First-principles data

MnIr4CuGa2 (P4/mmm, No. 123); r2SCAN; density of states at the Fermi level with spin-orbit coupling: 0.48 per eV per atom
Hf2Ti2Nb3 (R-3m, No. 166); r2SCAN; density of states at the Fermi level with spin-orbit coupling: 1.27 per eV per atom; cohesive energy Ec including the spin-orbit interaction: 5.70 eV atom⁻¹
Pt3Si (P2_1/m, No. 11); r2SCAN; density of states at the Fermi level with spin-orbit coupling: 0.35 per eV per atom; cohesive energy Ec including the spin-orbit interaction: 5.46 eV atom⁻¹
Ca2Pd3PtAl4 (P-4m2, No. 115); r2SCAN; density of states at the Fermi level with spin-orbit coupling: 0.47 per eV per atom
InHfTe2 (P-3m1); r2SCAN+rVV10; density of states at the Fermi level with spin-orbit coupling: 0.37 per eV per atom
YAuTe2 (Imm2, No. 44); r2SCAN+rVV10; density of states at the Fermi level with spin-orbit coupling: 0.17 per eV per atom
TaFeSi2 (Immm, No. 71); r2SCAN; density of states at the Fermi level with spin-orbit coupling: 0.37 per eV per atom; cohesive energy Ec including the spin-orbit interaction: 5.78 eV atom⁻¹
CoPt12Zn3 (P4/mmm, No. 123); r2SCAN; density of states at the Fermi level with spin-orbit coupling: 0.84 per eV per atom; cohesive energy Ec including the spin-orbit interaction: 4.71 eV atom⁻¹
Mn4NiAuN2 (P-6m2, No. 187); r2SCAN; density of states at the Fermi level with spin-orbit coupling: 0.35 per eV per atom
WPtAu (P4/nmm, No. 129); r2SCAN; density of states at the Fermi level with spin-orbit coupling: 0.46 per eV per atom
YMg2Pt9 (R-3m, No. 166); r2SCAN; density of states at the Fermi level with spin-orbit coupling: 0.67 per eV per atom; cohesive energy Ec including the spin-orbit interaction: 5.13 eV atom⁻¹
Mn2Rh3Sb (P-3m1); r2SCAN; density of states at the Fermi level with spin-orbit coupling: 0.25 per eV per atom
AgIn8Bi2 (C2/m); r2SCAN; density of states at the Fermi level with spin-orbit coupling: 0.44 per eV per atom
Sc3MgPt2 (Pmc2_1, No. 26); r2SCAN; density of states at the Fermi level with spin-orbit coupling: 0.88 per eV per atom; cohesive energy Ec including the spin-orbit interaction: 4.98 eV atom⁻¹
Sc4Pd4Pt5 (I4/m, No. 87); r2SCAN; density of states at the Fermi level with spin-orbit coupling: 0.39 per eV per atom
Na3Li2UO6 (C2/m, No. 12); r2SCAN; density of states at the Fermi level with spin-orbit coupling: 0.40 per eV per atom
Ag2Au2Sn (P4/mbm); r2SCAN; density of states at the Fermi level with spin-orbit coupling: 0.30 per eV per atom
Sc3Mg2Hf (P4/mmm); r2SCAN; density of states at the Fermi level with spin-orbit coupling: 0.79 per eV per atom; cohesive energy Ec including the spin-orbit interaction: 3.60 eV atom⁻¹
TiTa2Ir (P42/mmc); r2SCAN; density of states at the Fermi level with spin-orbit coupling: 0.57 per eV per atom; cohesive energy Ec including the spin-orbit interaction: 7.11 eV atom⁻¹
TiTaInC (P-6m2, No. 187); r2SCAN; density of states at the Fermi level with spin-orbit coupling: 0.36 per eV per atom
CaTaN2 (R-3m); r2SCAN; density of states at the Fermi level with spin-orbit coupling: 0.31 per eV per atom; cohesive energy Ec including the spin-orbit interaction: 6.22 eV atom⁻¹
Sr2YPd3Sb4 (P-4m2, No. 115); r2SCAN+rVV10; density of states at the Fermi level with spin-orbit coupling: 0.48 per eV per atom
Hf2PdZn (P4/mmm, No. 123); r2SCAN; density of states at the Fermi level with spin-orbit coupling: 0.80 per eV per atom
GdCoOsSi2 (I-4m2, No. 119); r2SCAN; density of states at the Fermi level with spin-orbit coupling: 0.38 per eV per atom